compound, space group, functional, result
monoclinic Y₂HfZrN₂O₄, "C2, no. 5", PBEsol, unit-cell volume (20 atoms) 259.4 Å³
WFe2Ni5, I4/mmm, PET-OMat-S (machine-learned potential), unit-cell volume 185.8 Å³; number of formula units Z 2
Nb2AsP, Cm, SevenNet-0 (machine-learned potential), unit cell volume 412.0 Å³; number of formula units Z 6; volume per atom 17.17 Å³
orthorhombic CuCoF₅, "Immm, no. 71", r2SCAN+U, unit cell volume (Z = 2) 181.7 Å³
orthorhombic Cs₂CuCl₄, "Pnma, no. 62", r2SCANh, unit cell volume 927.4 Å³; number of formula units Z 4
tetragonal EuCo₉Ge₄, "I4/mcm, no. 140", PBE+U, unit cell volume 742.6 Å³; number of atoms in the cell 56
δ-TiN, -, LDA, volume of the conventional unit cell (8 atoms) 72.60 Å³
cubic In₃TaS₄, "I4̄3m, no. 217", HSE06, cell volume V (16 atoms) 453.6 Å³; volume per atom 28.35 Å³
rhombohedral WS₂, "R3̄m, no. 166", HSE06+D3(BJ), unit cell volume (hexagonal axes) 148.9 Å³; number of atoms in the cell 9; volume per atom 16.54 Å³
tetragonal Ta₄NbW₅, "P4/mmm, no. 123", MS1, volume of the unit cell 164.9 Å³; number of atoms in the cell 10
rhombohedral Ta₅Mo₃, "R32, no. 155", r²SCAN, unit cell volume (hexagonal axes) 419.5 Å³; number of formula units Z 3; volume per atom 17.48 Å³
monoclinic C₆Cl₂P₂S₄, "P2₁/c, no. 14", rVV10, unit-cell volume (28 atoms) 548.8 Å³; volume per atom 19.60 Å³
trigonal ScIn₂N₃, "P3̄m1, no. 164", PBEsol, volume of the unit cell 72.45 Å³; number of formula units Z 1
hexagonal Ge₂Nb₇N₆, "P6̄m2, no. 187", r²SCAN, cell volume V 179.6 Å³; number of formula units Z 1
CaB12, Fm-3m, r²SCAN, conventional cell volume (Z = 4) 423.3 Å³
In3Sb2P, I-4m2, PBE+D3(BJ), unit cell volume 380.8 Å³; number of formula units Z 2
orthorhombic Co₅Ga₆, "Immm, no. 71", PBEsol, volume of the conventional unit cell 268.2 Å³; number of formula units Z 2
monoclinic GeSn₂N₄, "P2₁/m, no. 11", PET-OMat-S (machine-learned potential), cell volume V (14 atoms) 218.8 Å³
hexagonal AlBN₂, "P6̄2m, no. 189", r2SCAN+rVV10, volume of the unit cell (12 atoms) 132.8 Å³; volume per atom 11.07 Å³
triclinic Li₂AsPSe₄, "P1, no. 1", PBE, volume of the unit cell 179.2 Å³; number of formula units Z 1
MgZn2As2, P-3m1, r²SCAN, unit cell volume 94.85 Å³; number of formula units Z 1
orthorhombic YMnNi₂Pb₂, "Amm2, no. 38", PBE, cell volume V 702.4 Å³; number of formula units Z 6
orthorhombic CdHg₂ZnTe₄, "Amm2, no. 38", Stillinger-Weber (force field), cell volume (16 atoms) 517.7 Å³
LiTl2AlF6, Fm-3m, PBEsol, volume of the unit cell (Z = 4) 532.2 Å³; volume per atom 13.30 Å³